Simulation summary

Crystal, Space group, Theory, Density of states at the Fermi level [per eV per atom]
PuNi3-type GdFe₃, -, r2SCAN, 0.69
MgPd3P, P21/c, r2SCAN, 0.43
Ca₄Sb₃, "I4̄3d, cubic", r²SCAN+rVV10, 0.74
Sr4Pt3Ag, Pmm2, r2SCAN, 0.27
Zr4CoGe, P4/mcc, r2SCAN, 0.92
Y3ZnAl3Si2, P-62m, r2SCAN, 0.38
Mg₂Pd₈As, "P4/mmm, tetragonal", r2SCAN, 0.51
Y₂Ti₄In₃C₃, "C2/c, monoclinic", r2SCAN, 0.37
Hf₄CrZn₃, "P4/mmm, tetragonal", r2SCAN, 0.49
SrPt2P2, P4/nmm, r2SCAN, 0.66
Au₈In₂Ge, "Immm, orthorhombic", r2SCAN, 0.33
CaCuGe₃, "P2/m, monoclinic", r2SCAN, 0.27
ScNi₅In₇, "Imm2, orthorhombic", r2SCAN, 0.58
FeCo₆Al₅, "Cmmm, orthorhombic", r2SCAN, 0.31
VAu3Al, P-1, r2SCAN, 0.38
Na6IrO6(O2), P-1, r2SCAN, 0.28
Zr₂FeRh, "P4/mmm, tetragonal", r2SCAN, 0.56
Y₄Bi₂AsS, "P2/m, monoclinic", r²SCAN+rVV10, 0.27
MnSnTe2, R-3m, r²SCAN+rVV10, 0.042
ZrZnGe, "P4/nmm, tetragonal", r2SCAN, 0.32
CaSb, "P6̄2m, hexagonal", r²SCAN+rVV10, 0.19
ZrBe₅, "P6/mmm, hexagonal", r2SCAN, 0.27
Hf₄FeRh₃, "P4/mmm, tetragonal", r2SCAN, 0.60
YbHgF₄, "P4/mmm, tetragonal", r2SCAN, 0.96
CoPt3, Pm-3m, r2SCAN, 0.79
ScAlB₃, "Cmcm, orthorhombic", r2SCAN, 0.21
Ba₂ZnBiAs, "Cmc2₁, orthorhombic", r²SCAN+rVV10, 0.010
ScPtCu2, I4/mmm, r2SCAN, 0.40
V₂AuSn, "I4/mmm, tetragonal", r2SCAN, 0.43
CoIrGe₄, "P4/mmm, tetragonal", r2SCAN, 0.40
Mn₂TiSb, "Fm3̄m, cubic", r2SCAN, 0.31
ScRu₃Al₂, "Cmmm, orthorhombic", r2SCAN, 0.83